{"compound": "GaAlMgTe4", "space_group": "C2", "method": "PBEsol", "unit cell volume [Å³]": 444.1, "number of atoms in the cell": 14}
{"compound": "Hf15N16", "space_group": "P-3m1", "method": "r2SCAN+rVV10", "unit cell volume (31 atoms) [Å³]": 366.1}
{"compound": "WLi2O4-IV", "method": "PBE", "unit-cell volume [Å³]": 299.6, "number of atoms in the cell": 28}
{"compound": "BiInAu2", "space_group": "P4/mmm", "method": "HSEsol", "remark": "doubtful: the k-mesh, or the interpolation on it, may be too coarse", "conventional cell volume [Å³]": 94.56, "number of formula units Z": 1, "volume per atom [Å³]": 23.64}
{"compound": "Nb5S8", "space_group": "P312", "method": "r2SCAN+rVV10", "volume of the unit cell (Z = 3) [Å³]": 721.1}
{"compound": "RuV5Ge2", "space_group": "P-4m2", "method": "r2SCAN+D3(BJ)-ATM", "conventional cell volume [Å³]": 104.5, "number of atoms in the cell": 8}
{"compound": "AuCaAs", "space_group": "I41md", "method": "PET-OMAD-S (machine-learned potential)", "cell volume V (12 atoms) [Å³]": 270.1}
{"compound": "LiNaSO4", "space_group": "I-4", "method": "HSE06", "unit-cell volume (14 atoms) [Å³]": 191.2}